With LDA (VWN), we obtain for Rb2LiMoF6 in Fm-3m (remark: other calculations of this phase find no net moment) a magnetic moment of 3.0 μB/formula unit.
With r²SCAN+rVV10, we obtain for LiCaAs in P4/nmm a total spin moment per formula unit of 0.00 μB.
With r²SCAN, we obtain for tetragonal HoAu2 in I4/mmm, No. 139 (remark: other calculations of this phase find no net moment) a magnetic moment of 3.63 μB/formula unit.
Calculations on monoclinic Ag8FeSb7S8 in Cm, No. 8 with r²SCAN+rVV10 (remark: the magnetic order is undecided) yield a net moment per formula unit of 3.02 μB.